Simulation summary

At the r2SCAN level, BaSrAg₂AsSb [#44] shows a cell volume of 681.9 Å³ and a number of formula units Z of 4.
At the PET-OMat-S (machine-learned potential) level, Mg4CdZnO6 [P2/m] shows a unit cell volume of 125.3 Å³, a number of atoms in the cell of 12 and a volume per atom of 10.44 Å³.